Simulation summary

Within LDA, B1 quicklime is found to have a unit cell volume (Z = 4) of 105.2 Å³. CrB3 (#166) was studied in rMS-RPBEl, where its unit cell volume (hexagonal axes) equals 179.2 Å³, its number of formula units Z equals 6 and its volume per atom equals 7.465 Å³. Within r2SCAN+rVV10, Fr2GeSe3 (#12) is found to have a unit cell volume of 925.7 Å³, a number of atoms in the cell of 24 and a volume per atom of 38.57 Å³. K2Al2SeSTe2 (#5) was studied in r2SCAN, where its unit cell volume equals 508.6 Å³ and its number of formula units Z equals 2.